{"compound": "orthorhombic magnesium hafnium oxide (MgHf2O5)", "space_group": "Cmcm", "system": "(001) facet, d_slab = 10.4 Å", "method": "optB88-vdW", "surface ionization potential (IP) [eV]": 5.50}